According to r²SCAN, beta-ZnP2 (P21/c) has a highest polar longitudinal frequency of 468 cm-1.